DFT results

chalcopyrite CuInSe2, Ta at the In position (Ta_In), 1 in 8 by SOGGA (remark: doubtful: the moment doesn't fit the electron count, so bands are partly filled on this k-mesh) => theoretical energy gap between occupied and unoccupied states 0.000 eV
ordered Si0.5Sn0.5 in Pm, As at the Sn position (As_Sn) (site 3 of 6), 1 in 12 by vdW-DF2 => theoretical energy gap between occupied and unoccupied states 0.000 eV
Cu2CrGaO4 in C2/m, Ni at the Cu position (Ni_Cu), 1 in 8 by HSE06 hybrid DFT => theoretical energy gap between occupied and unoccupied states 1.878 eV, total magnetic moment per cell 1 Bohr magnetons, highest spin moment of any atom 2.608 Bohr magnetons
Pb4SnSSe4 in R3m, As at the S position (As_S), 1 in 4 by DFT (PBEsol) => theoretical energy gap between occupied and unoccupied states 0.000 eV
Sn2Ge5Si5 in P-4m2, Ga substituting for Sn, 1 in 4 by DFT (PBEsol) => theoretical energy gap between occupied and unoccupied states 0.000 eV
K2YSbS4 in P2/m, neutral Cu in an interstitial position (Cu_i), 32-atom cell by HSE06 hybrid DFT => theoretical energy gap between occupied and unoccupied states 0.937 eV, total magnetic moment per cell 1 Bohr magnetons, highest spin moment of any atom 0.219 Bohr magnetons
In3PAs2 in P3m1, neutral missing In atom (v_In) (site 6 of 6), 48-atom cell by DFT (PBEsol) (remark: doubtful: the moment doesn't fit the electron count, so bands are partly filled on this k-mesh) => theoretical energy gap between occupied and unoccupied states 0.000 eV
tiemannite (HgSe), Te at the Hg position (Te_Hg), 1 in 27 by DFT (PBEsol) => theoretical energy gap between occupied and unoccupied states 0.000 eV
ordered AlP0.5As0.5 in Pca21, S at the As position (S_As), 1 in 8 by HSE06 hybrid DFT => theoretical energy gap between occupied and unoccupied states 0.553 eV, total magnetic moment per cell 1 Bohr magnetons, highest spin moment of any atom 0.128 Bohr magnetons
hexagonal WO3 in P6/mmm, Cu substituting for W, 11.1% Cu by LDA+U (remark: doubtful: the moment doesn't fit the electron count, so bands are partly filled on this k-mesh) => theoretical energy gap between occupied and unoccupied states 0.000 eV